Calculated properties

Co2Mn3NiO24P6 (P1) was studied in r2SCAN+U, where its stiffness matrix element C45 equals -1.4 GPa, its stiffness matrix element C46 equals -2.2 GPa and its stiffness matrix element C56 equals 0.0 GPa.
Within r2SCAN meta-GGA, the strontium actinium technetium nitride SrAcTcN4 (P21/m) is found to have a stiffness matrix element C46 of -12.4 GPa.
Within r2SCAN+rVV10, the lanthanum osmium chloride La6OsCl10 (P-1) is found to have a stiffness matrix element C11 of 48.6 GPa, a stiffness matrix element C12 of 12.6 GPa, a stiffness matrix element C13 of 15.9 GPa, a stiffness matrix element C22 of 49.8 GPa, a stiffness matrix element C23 of 20.1 GPa and a stiffness matrix element C33 of 47.4 GPa.
Within r2SCAN meta-GGA, intermetallic Sr2MgAg7 (P-4m2) is found to have a stiffness matrix element C11 of 57.2 GPa, a stiffness matrix element C12 of 45.8 GPa, a stiffness matrix element C13 of 52.7 GPa, a stiffness matrix element C33 of 81.3 GPa, a stiffness matrix element C44 of 18.0 GPa and a stiffness matrix element C66 of 16.9 GPa.
Within r2SCAN meta-GGA, CrV3S6 (P-1) is found to have a stiffness matrix element C44 of 64.9 GPa, a stiffness matrix element C55 of 63.2 GPa, a stiffness matrix element C66 of 59.2 GPa, a stiffness matrix element C14 of -1.8 GPa, a stiffness matrix element C15 of 1.9 GPa and a stiffness matrix element C16 of 12.5 GPa.
Within r2SCAN meta-GGA, SrNiIrAl5 (Imm2) is found to have a stiffness matrix element C44 of 36.9 GPa, a stiffness matrix element C55 of 51.1 GPa and a stiffness matrix element C66 of 73.3 GPa.
intermetallic LaScMgZn (P4mm) was studied in r2SCAN meta-GGA, where its stiffness matrix element C11 equals 63.1 GPa, its stiffness matrix element C12 equals 38.6 GPa, its stiffness matrix element C13 equals 41.0 GPa, its stiffness matrix element C33 equals 63.4 GPa, its stiffness matrix element C44 equals 37.2 GPa and its stiffness matrix element C66 equals 44.0 GPa.
the erbium palladium phosphide Er3Pd7P4 (C2/m) was studied in r2SCAN meta-GGA, where its stiffness matrix element C11 equals 222 GPa, its stiffness matrix element C12 equals 111 GPa, its stiffness matrix element C13 equals 105 GPa, its stiffness matrix element C22 equals 206 GPa, its stiffness matrix element C23 equals 125 GPa and its stiffness matrix element C33 equals 223 GPa.
Sr8Pt2Au (C2/m) was studied in r2SCAN meta-GGA, where its stiffness matrix element C11 equals 38.4 GPa, its stiffness matrix element C12 equals 21.5 GPa, its stiffness matrix element C13 equals 15.3 GPa, its stiffness matrix element C22 equals 37.0 GPa, its stiffness matrix element C23 equals 13.0 GPa and its stiffness matrix element C33 equals 34.9 GPa.
Within r2SCAN meta-GGA, thallium dihydrogen phosphate (TlH2PO4) (P21/c) is found to have a stiffness matrix element C11 of 47.5 GPa, a stiffness matrix element C12 of 22.2 GPa, a stiffness matrix element C13 of 25.0 GPa, a stiffness matrix element C22 of 57.1 GPa, a stiffness matrix element C23 of 8.5 GPa and a stiffness matrix element C33 of 41.3 GPa.
Within r2SCAN meta-GGA, the yttrium silicide Y2Si (C2/m) is found to have a stiffness matrix element C11 of 90.7 GPa, a stiffness matrix element C12 of 40.4 GPa, a stiffness matrix element C13 of 33.4 GPa, a stiffness matrix element C22 of 114 GPa, a stiffness matrix element C23 of 41.6 GPa and a stiffness matrix element C33 of 133 GPa.
Within r2SCAN meta-GGA, intermetallic TiV2W2 (P21/m) is found to have a stiffness matrix element C46 of -22.2 GPa.
Within r2SCAN meta-GGA, Chevrel-phase Mo6S8Yb is found to have a stiffness matrix element C15 of 6.8 GPa.
Within r2SCAN+U, the samarium iron oxide Sm3FeO6 (Cmc21) is found to have a stiffness matrix element C11 of 238 GPa, a stiffness matrix element C12 of 84.2 GPa, a stiffness matrix element C13 of 93.2 GPa, a stiffness matrix element C22 of 230 GPa, a stiffness matrix element C23 of 92.8 GPa and a stiffness matrix element C33 of 284 GPa.